Simulation summary

compound & space group & theory & remark & magnetic moment [μB/formula unit] \\
\hline
CuNi2O3 & No. 63 & PBE & other calculations of this phase find no net moment & 3.51 \\
NaCeSe2 & No. 166 & r²SCAN+rVV10 & the magnetic order is undecided & 1.0 \\